{"compound": "Ag2SnTeSe2", "space_group": "Cmc21", "method": "r2SCAN+rVV10", "ΔE_hull [meV/atom]": 61, "E_coh [eV atom⁻¹]": 3.15, "D_calc [g cm⁻³]": 5.88, "formation energy with SOC [eV atom⁻¹]": -0.197}
{"compound": "AgF₆U", "space_group": "R3̄", "method": "r2SCAN+U", "ΔE_hull [meV/atom]": 9, "D_calc [g cm⁻³]": 5.41}
{"compound": "BaPtS2", "space_group": "Cmcm", "method": "r2SCAN+rVV10", "ΔE_hull [meV/atom]": 77, "E_coh [eV atom⁻¹]": 5.04, "D_calc [g cm⁻³]": 6.47, "formation energy with SOC [eV atom⁻¹]": -1.398}
{"compound": "NaPbSI", "space_group": "R3m", "method": "r2SCAN+rVV10", "ΔE_hull [meV/atom]": 48, "E_coh [eV atom⁻¹]": 3.22, "D_calc [g cm⁻³]": 5.53, "formation energy with SOC [eV atom⁻¹]": -0.959}
{"compound": "CrMgO₄V", "space_group": "Imma", "method": "r2SCAN+U", "ΔE_hull [meV/atom]": 5, "D_calc [g cm⁻³]": 4.31}
{"compound": "LaNaS₂", "space_group": "R3̄m", "method": "r2SCAN+rVV10", "ΔE_hull [meV/atom]": 0.0, "E_coh [eV atom⁻¹]": 5.01, "D_calc [g cm⁻³]": 3.74}
{"compound": "Na3Ba2USe6", "space_group": "C2/m", "method": "r2SCAN+rVV10", "ΔE_hull [meV/atom]": 24, "E_coh [eV atom⁻¹]": 4.23, "D_calc [g cm⁻³]": 4.97, "formation energy with SOC [eV atom⁻¹]": -1.733}
{"compound": "AlSe₂", "space_group": "C2/m", "method": "r2SCAN+rVV10", "ΔE_hull [meV/atom]": 105, "E_coh [eV atom⁻¹]": 3.77, "D_calc [g cm⁻³]": 4.24}
{"compound": "Al₂FeSe₄", "space_group": "I4̄", "method": "r2SCAN", "ΔE_hull [meV/atom]": 13, "E_coh [eV atom⁻¹]": 3.96, "D_calc [g cm⁻³]": 4.12}
{"compound": "AlCaF₆Fr", "space_group": "Imma", "method": "r2SCAN", "ΔE_hull [meV/atom]": 0.0, "D_calc [g cm⁻³]": 4.52, "formation energy with SOC [eV atom⁻¹]": -3.836}
{"compound": "C₁₂H₁₈Cl₄N₂", "space_group": "P1̄", "method": "r2SCAN+rVV10", "ΔE_hull [meV/atom]": 198, "E_coh [eV atom⁻¹]": 4.33, "D_calc [g cm⁻³]": 1.48}
{"compound": "AlBrCl₄Pb", "space_group": "C2/m", "method": "r2SCAN+rVV10", "ΔE_hull [meV/atom]": 56, "E_coh [eV atom⁻¹]": 3.49, "D_calc [g cm⁻³]": 3.25, "formation energy with SOC [eV atom⁻¹]": -1.512}